V₂Ru₃Si₂ (space group R3m) by r2SCAN meta-GGA => interband onset 0.64 eV, sunlight absorbed by an opaque piece 43 %, daylight through a 10 nm film 10 %, width of hyperbolic range 0.00 eV, mean interband ε2 from 800 to 2500 nm 11
Fr2In3 (space group I4/mmm) by r2SCAN meta-GGA => interband onset 0.39 eV, sunlight absorbed by an opaque piece 48 %, daylight through a 10 nm film 26 %, width of hyperbolic range 0.00 eV, mean interband ε2 from 800 to 2500 nm 16